Q: What does r2SCAN give for NpFe [Fd-3m]?
A: The unscreened free-carrier plasma energy ħω_p is 2.55 eV, the lowest volume plasmon energy E_p is 14.80 eV, the total solar absorptance of an opaque surface is 36 %, the visible light transmittance of a 10 nm film is 9 % and the average imaginary part of the interband relative permittivity (800–2500 nm) is 54.

Q: What does r2SCAN give for ScTi3Ru4 [Pmmm]?
A: The unscreened free-carrier plasma energy ħω_p is 4.98 eV, the smallest principal Drude plasma energy ħω_p is 4.50 eV, the lowest volume plasmon energy E_p is 10.94 eV, the total solar absorptance of an opaque surface is 44 %, the visible light transmittance of a 10 nm film is 11 % and the spectral width of the hyperbolic regime is 0.00 eV.

Q: What does r2SCAN+rVV10 give for La4IrTe2Se [P2/m]?
A: The unscreened free-carrier plasma energy ħω_p is 2.30 eV, the smallest principal Drude plasma energy ħω_p is 1.84 eV, the lowest volume plasmon energy E_p is 13.43 eV, the total solar absorptance of an opaque surface is 65 %, the visible light transmittance of a 10 nm film is 56 % and the spectral width of the hyperbolic regime is 0.00 eV.

Task: estimate the r2SCAN result for ZrPdGa2 [P4/mmm].
Answer: unscreened free-carrier plasma energy ħω_p 5.55 eV, smallest principal Drude plasma energy ħω_p 5.04 eV, lowest volume plasmon energy E_p 14.84 eV, −ε′/ε″ (633 nm) 0.05, total solar absorptance of an opaque surface 42 % and visible light transmittance of a 10 nm film 31 %

Q: What does r2SCAN+rVV10 give for BaGaBi2 [C2/c]?
A: The unscreened free-carrier plasma energy ħω_p is 3.29 eV, the smallest principal Drude plasma energy ħω_p is 2.33 eV, the lowest volume plasmon energy E_p is 10.83 eV, the total solar absorptance of an opaque surface is 48 %, the visible light transmittance of a 10 nm film is 19 % and the spectral width of the hyperbolic regime is 0.00 eV.

Task: estimate the r2SCAN result for Mg3Ag2Al4 [C2/m].
Answer: unscreened free-carrier plasma energy ħω_p 5.08 eV, smallest principal Drude plasma energy ħω_p 4.44 eV, lowest volume plasmon energy E_p 12.23 eV, −ε′/ε″ (633 nm) 0.87, total solar absorptance of an opaque surface 23 % and visible light transmittance of a 10 nm film 16 %

Task: estimate the r2SCAN result for YZr2Cu6 [P6/mmm].
Answer: unscreened free-carrier plasma energy ħω_p 4.22 eV, lowest volume plasmon energy E_p 13.51 eV, −ε′/ε″ (633 nm) 1.0, total solar absorptance of an opaque surface 34 %, visible light transmittance of a 10 nm film 32 % and spectral width of the hyperbolic regime 0.00 eV

Q: What does r2SCAN give for Mg8Pd2Zn [Cm]?
A: The unscreened free-carrier plasma energy ħω_p is 5.80 eV, the smallest principal Drude plasma energy ħω_p is 5.06 eV, the lowest volume plasmon energy E_p is 11.32 eV, the −ε′/ε″ (633 nm) is 1.0, the total solar absorptance of an opaque surface is 21 % and the visible light transmittance of a 10 nm film is 24 %.

Q: What does r2SCAN give for La4Cu [I4/m]?
A: The unscreened free-carrier plasma energy ħω_p is 3.04 eV, the lowest volume plasmon energy E_p is 10.63 eV, the −ε′/ε″ (633 nm) is 0.47, the total solar absorptance of an opaque surface is 34 %, the visible light transmittance of a 10 nm film is 21 % and the spectral width of the hyperbolic regime is 0.00 eV.

Q: What does r2SCAN give for Ti6CP2 [P-62m]?
A: The unscreened free-carrier plasma energy ħω_p is 1.93 eV, the smallest principal Drude plasma energy ħω_p is 1.77 eV, the lowest volume plasmon energy E_p is 20.14 eV, the −ε′/ε″ (633 nm) is 0.11, the total solar absorptance of an opaque surface is 42 % and the visible light transmittance of a 10 nm film is 24 %.

Task: estimate the r2SCAN+rVV10 result for La2SiAs [Cmcm].
Answer: unscreened free-carrier plasma energy ħω_p 2.34 eV, smallest principal Drude plasma energy ħω_p 1.66 eV, lowest volume plasmon energy E_p 12.63 eV, total solar absorptance of an opaque surface 60 %, visible light transmittance of a 10 nm film 39 % and spectral width of the hyperbolic regime 0.00 eV

Q: What does r2SCAN give for Mg2Rh5B3 [P4/mbm]?
A: The unscreened free-carrier plasma energy ħω_p is 4.19 eV, the smallest principal Drude plasma energy ħω_p is 3.61 eV, the lowest volume plasmon energy E_p is 16.91 eV, the total solar absorptance of an opaque surface is 46 %, the visible light transmittance of a 10 nm film is 29 % and the spectral width of the hyperbolic regime is 0.00 eV.